Computed values

Q: What does r²SCAN give for Zr2TiN2 (C2/m)?
A: The second-order elastic constant C11 is 406 GPa, the second-order elastic constant C12 is 94.9 GPa, the second-order elastic constant C13 is 121 GPa, the second-order elastic constant C22 is 386 GPa, the second-order elastic constant C23 is 122 GPa and the second-order elastic constant C33 is 363 GPa.

Task: estimate the r²SCAN result for TiZrMoIr (F-43m).
Answer: volume 16 Å^3/atom

Q: What does r²SCAN give for Hf4Zn3Al (Pmm2)?
A: The average net Bader charge per Hf atom is 1.01 e, the average net Bader charge per Zn atom is -1.21 e and the average net Bader charge per Al atom is -0.38 e.

Q: What does r2SCAN+SOC give for NbMoRu (P4/nmm) (remark: doubtful: it includes the strain energy of another functional's geometry)?
A: The ΔHf is -0.1 eV atom⁻¹.

Task: estimate the HSE06 result for YScN2 (C2/m).
Answer: calculated energy band gap 1.0 eV

Q: What does r²SCAN give for Ti2IrPdCu2Al2 (P-4m2)?
A: The unsigned quadrupole coupling constant (QCC) of Pd is 11.8 MHz, the highest ν_NQR(Pd) is 3.55 MHz, the electric field gradient Vzz at Al is 0.35 ×10²¹ V/m², the η of the EFG at Al is 0.73, the unsigned quadrupole coupling constant (QCC) of Al is 1.24 MHz and the highest ν_NQR(Al) is 0.343 MHz.

Task: estimate the r²SCAN result for Ca2AgSn2 (P4/mbm).
Answer: average net Bader charge per Ca atom 1.36 e, average net Bader charge per Ag atom -0.54 e and average net Bader charge per Sn atom -1.09 e

Task: estimate the r²SCAN result for V3Mo2Pd (P4/mmm).
Answer: interband part of Im ε(ω) at a photon energy of 3 eV 23 and interband part of Im ε(ω) at a photon energy of 5 eV 14

Task: estimate the r²SCAN result for Li2Cr2O7·2H2O (C2/c).
Answer: distance to the convex hull 0.0 meV per atom, cohesive energy per atom 4.31 eV atom⁻¹ and ρ 2.44 g/cc
In the lab, it shows a density of 2.27 g/cm³ (single crystal, direct density measurement).

Task: estimate the r²SCAN result for SrSeO3 (P2_1/m).
Answer: Fröhlich polaron constant α of conduction electrons 5.17, Eb (electron polaron) 204 meV, hole Fröhlich coupling constant 7.05 and average energy of the polar longitudinal-optic modes 37 meV

Q: What does r²SCAN give for SrNi6Ga12 (R-3m)?
A: The unscreened free-carrier plasma energy ħω_p is 2.24 eV, the lowest plasmon energy ħω_pl is 14.66 eV, the −Re(ε)/Im(ε) at a wavelength of 633 nm is 0.23, the opaque-surface solar absorptance α_sol is 37 %, the VLT (10 nm film) is 18 % and the width of the energy range where the principal components of Re ε differ in sign is 0.00 eV.

Task: estimate the r2SCAN+U+rVV10 result for NaAgMnBr6 (P312).
Answer: basal-plane hole effective mass 9.8 m_0 and c-axis hole effective mass 12 m_0

Q: What does HSE06 give for the Tl 4f7/2 core level of TlBO2 (P41)?
A: The electron binding energy with the valence band edge Ev taken as zero is 115.65 eV.

Task: estimate the r²SCAN result for the (112) surface of ThIr2Si2 (P4/nmm) (ending in IrSi over Th2Ir2Si2).
Answer: outward relaxation of surface Si atoms relative to the slab center -0.06 Å and outward relaxation of surface Ir atoms relative to the slab center -0.15 Å

Task: estimate the r2SCAN+U result for Mn6O5F7 (P1).
Answer: distance to the convex hull 45 meV per atom and ρ 4.35 g/cc

Q: What does r2SCAN+U+rVV10 give for MoCl4 (P-31m)?
A: The electron DOS mass mde is 5.9 m_0, the effective DOS Nc (T = 300 K) is 3.6e+20 cm⁻³, the E(next same-spin CB) − E(lowest CB) is 0.07 eV, the effective mass of a hole (m*h) is 5.7 m_0, the mdh* is 3.4 m_0 and the hole effective density of states (Nv) at 300 K is 1.6e+20 cm⁻³.

Task: estimate the r²SCAN result for InGaN2 (Pmc2_1).
Answer: modulus of rigidity 78.1 GPa, E 202 GPa, Poisson's ratio ν 0.30, ρ 6.61 g/cc, inverse volume compressibility 165 GPa and universal anisotropic index 0.12

Task: estimate the MACE-MPA-0 (machine-learned potential) result for Pd3CuSn2 (P4/mmm).
Answer: incompressibility 109 GPa

Task: estimate the r2SCAN with HSE06 band edges result for the point defect F_O in Sr3P6O6N8 (P-3) (remark: further charges may be stable).
Answer: transition level ε(+/-) measured from the VBM 3.04 eV and transition level ε(+/-) measured down from the CBM 2.97 eV

Task: estimate the r²SCAN result for ZnPtF6 (R-3).
Answer: hydrostatic pressure coefficient of the energy gap 54.8 meV/GPa, calculated band gap volume deformation potential -2.13 eV, calculated V(∂Eg^dir/∂V) -2.13 eV and inverse volume compressibility 38.9 GPa

Q: What does r²SCAN give for Pt2AsTe (P-6m2)?
A: The Pt 5d PDOS at EF (states/eV/Pt atom) is 0.52, the As 4s PDOS at EF (states/eV/As atom) is 0.11, the As 4p PDOS at EF (states/eV/As atom) is 0.43, the Te 5s PDOS at EF (states/eV/Te atom) is 0.054 and the Te 5p PDOS at EF (states/eV/Te atom) is 0.63.

Task: estimate the r²SCAN result for Sc2AuSi2 (P4/mbm).
Answer: free-carrier plasma frequency 3.48 eV, r.m.s. Fermi speed 4.21 ×10⁵ m/s, λ × ρ0 17.6 ×10⁻¹⁶ Ω m², lowest plasma frequency ωp 3.33 eV, maximum Drude plasma frequency 3.55 eV and resistivity–mean free path product along the best axis 17.4 ×10⁻¹⁶ Ω m²

Q: What does HSE06 give for Sr2SnS3 (C2/c)?
A: The calculated energy band gap is 2.6 eV.

Task: estimate the r2SCAN + SOC result for electrons in the conduction band of CsLi2Cl3 (Pbcn).
Answer: (PF/τ)_max (300 K) 2.7 ×10¹⁰ W/(m K² s), (PF/τ)_max (600 K) 7.5 ×10¹⁰ W/(m K² s) and (PF/τ)_max (900 K) 14 ×10¹⁰ W/(m K² s)

Q: What does r²SCAN give for the (112) facet of ZrW7 (P4/mmm)?
A: The surface energy σ is 3.2 J/m^2.

Task: estimate the r²SCAN result for the (010) facet of Sr2Sn(OH)8 (P2_1/c) (terminated by H over O).
Answer: outward relaxation of surface H atoms relative to the slab center 0.28 Å

Task: estimate the PBE+U result for spinel CdCr2O4 (Fd-3m).
Answer: total magnetic moment per atom 0.9 μB per atom

Q: What does HSE06 give for Cs6VF12 (R-3)?
A: The calculated energy band gap is 0.0 eV.

Q: What does MACE-MPA-0 (machine-learned potential) give for LaAuSi (I-4m2)?
A: The frequency of the lowest Γ-point optical mode (negative values denote imaginary frequencies) is 56.05 1/cm.

Task: estimate the r²SCAN result for YCo2Si2 (I4/mmm).
Answer: volume 14 Å^3/atom

Task: estimate the r²SCAN result for Ta4FeAl (P4/mcc).
Answer: total magnetic moment per atom 0.0 μB per atom

Task: estimate the r²SCAN result for the (110) facet of Hf2Pd (I4/mmm).
Answer: surface energy σ 2.0 J/m^2